First-principles data

DFT-HSE06 predicts that triclinic potassium titanium iodide KTiI₃ (space group P1) has a computed Eg^dir of 2.25 eV and a computed band gap with SOC of 2.24 eV.
GW (G0W0 from PBE) gives rock-salt LiCl a computed minimum direct energy gap of 9.291 eV. In experiments on it, the band gap is 9.4 eV (rock salt, mostly low-temperature values).
DFT-r2SCAN gives hexagonal CaCu₅ intermetallic (space group P6/mmm) a total magnetic moment per atom of 0.0 μ_B/atom.
DFT-r2SCAN gives WIr on top of Ge(110) an interfacial energy σ of 0.92 J/m2.
DFT-r2SCAN gives S on Ge's site in diamond-cubic Ge (space group Fd-3m) a trap level Et − Ev (+2/+1) of 0.04 eV and a trap level Et − Ev (+1/0) of 0.27 eV. As measured, Ge (Fd-3m) has a defect level below the conduction band of 590 meV (for S, substitutional double donor, singly ionised state D+ (+/++)) and a defect level below the conduction band of 0.3 eV (for S, donor (+/0), substitutional).
DFT-PBEsol gives tetragonal manganese zirconium germanide Mn₂ZrGe₂ (space group I4/mmm) a volume per atom of 15 A^3/atom.
DFT-r2SCAN predicts that orthorhombic rhenium boride Re₃B (space group Cmcm) has a ratio of absorption cross-section to particle volume for a small sphere suspended in water at wavelengths of 400 to 700 nm of 10 μm²/μm³ and a ratio of absorption cross-section to particle volume for a small sphere suspended in water at wavelengths of 700 to 1350 nm of 3.7 μm²/μm³.
r2SCAN+rVV10 gives monoclinic indium aluminum tin fluoride InAlSnF₆ (space group Cm) a tin 5s occupation number per atom of 1.7, a barycentre of the filled part of the Sn 5s band referenced to the valence band edge Ev of -3.95 eV, a tin 5p occupation number per atom of 0.8, a barycentre of the filled part of the Sn 5p band referenced to the valence band edge Ev of -4.30 eV, a fluorine 2p occupation number per atom of 5.6 and a barycentre of the filled part of the F 2p band referenced to the valence band edge Ev of -4.69 eV.
r2SCAN+U predicts that monoclinic barium cobalt protactinium oxide BaCoPaO₅ (space group C2/c) has an antiferromagnetic transition temperature of 13 K, a magnetic transition temperature (MFA) of 28 K, a Weiss temperature θW of -40 K, a magnon bandwidth of 4.4 meV, a maximum spin wave speed c_max of 2.5 km/s and a smallest spin wave velocity of 0.37 km/s.
rev-vdW-DF2 predicts that rhombohedral La₂GeCl₂ (space group R3̄m) ((0001) in-plane biaxial strain of +0.8%) has a harmonic average of the effective mass of holes over crystal directions of 0.814 mₑ, a strain energy Es of 0.925 meV atom⁻¹ and an average of the two in-plane principal stresses (tension taken as positive) of 0.663 GPa.
r2SCAN+rVV10 gives the rhombohedral KErS₂(101̄1)/rhombohedral Bi₂GeTe₄(0001) interface a separation work of 0.225 J/m2, a d_min (film–substrate) of 3.31 angstrom and an interface dipole barrier of -0.672 eV.
r2SCAN+rVV10 predicts that monoclinic Be₂Ge₂As₃P (space group C2) has a volume per atom of 19 A^3/atom.